First-principles data

| crystal | space group | theory | potential well depth ΔE of the polar state [meV/atom] | energy barrier for polarization reversal [meV/atom] |
|---|---|---|---|---|
| CdBeS2 | I-42d | r2SCAN, an upper bound | 0.0 | 0.0 |